Simulation summary

According to r²SCAN, Pd$_{4}$BiAs$_{2}$ (space group P4$_{2}$/mnm, tetragonal) has a distance to the convex hull of 101 meV/atom, a crystal binding energy relative to isolated atoms of 3.74 eV atom⁻¹, a total density of states (TDOS) at E$_{F}$ of 0.34 per eV per atom, a Sommerfeld parameter γ from the bare DOS at E$_{F}$ of 5.60 mJ/(mol K²), a mass per unit volume of 10.44 g/cm³ and an E$_{form}$ (SOC) of -0.222 eV atom⁻¹.

At the r²SCAN level, SrMg$_{2}$InSn (space group I4mm, tetragonal) shows a distance to the convex hull of 0.0 meV/atom, a crystal binding energy relative to isolated atoms of 2.65 eV atom⁻¹, a total density of states (TDOS) at E$_{F}$ of 0.24 per eV per atom, a Sommerfeld parameter γ from the bare DOS at E$_{F}$ of 2.80 mJ/(mol K²), a mass per unit volume of 4.40 g/cm³ and an E$_{form}$ (SOC) of -0.479 eV atom⁻¹.